Calculated properties

ordered La2BiAs0.5P0.5 (space group #10) by r²SCAN+rVV10 -> band center ε_6p − E_F of occupied Bi states -1.47 eV, As 4s PDOS per atom integrated over occupied states 1.5, band center ε_4s − E_F of occupied As states -9.92 eV, As 4p PDOS per atom integrated over occupied states 3.9, band center ε_4p − E_F of occupied As states -2.01 eV, P 3p PDOS per atom integrated over occupied states 3.9